{"compound": "UPS", "space_group": "P4/nmm", "method": "BEEF-vdW", "unit-cell volume [Å³]": 117.4, "number of formula units Z": 2}
{"compound": "VRh2Be", "space_group": "Fm-3m", "method": "r²SCAN", "cell volume V (16 atoms) [Å³]": 196.2}
{"compound": "gadolinium monoantimonide", "space_group": "Fm-3m", "method": "LDA", "cell volume V (8 atoms) [Å³]": 229.2}
{"compound": "Cd2Zn2TeS3", "space_group": "C2", "method": "r²SCAN+rVV10", "cell volume [Å³]": 384.5, "number of atoms in the cell": 16}